## SrAgP in P-6m2
r²SCAN+rVV10 results
volume of the unit cell: 69.75 Å³
number of formula units Z: 1

## cubic ScAgNiSn in F4̄3m
vdW-DF3-opt1 results
volume of the unit cell (16 atoms): 268.2 Å³

## monoclinic BiTa₃Te₅ in Cm
r²SCAN+D4 results
volume of the unit cell (18 atoms): 485.5 Å³

## rhombohedral MgSc₄PdCu₂ in R3̄m
PBEsol results
volume of the unit cell (hexagonal axes, Z = 3): 433.4 Å³

## Be2HgZnTe4 in Pmm2
r²SCAN+rVV10 results
volume of the unit cell: 212.7 Å³
number of atoms in the cell: 8

## triclinic K₂In₂AsP in P1̄
HSE06 results
volume of the unit cell: 363.5 Å³
number of atoms in the cell: 12
volume per atom: 30.29 Å³

## Al6P5Sb in C2
r²SCAN+D3(BJ) results
volume of the unit cell: 517.1 Å³
number of formula units Z: 2

## monoclinic In₃GaPSb₃ in Pm
HSE06 results
volume of the unit cell: 248.2 Å³
number of atoms in the cell: 8